Computed values

## orthorhombic Er3Ag2Ga9 in Immm
r2SCAN results
compression modulus: 86 GPa

## Pt(001) contact on GaN(0001) with Ga replaced by Be at the interface, at a coverage of 1.42 × 10¹⁴ atoms cm⁻²
HSE06 results
remark: a coarse k-mesh; a lone dopant may differ; an idealized interface; the same calculation in r2SCAN failed its lab check on Si and Ge
change in n-type Schottky barrier height (doped − undoped): 0.07 eV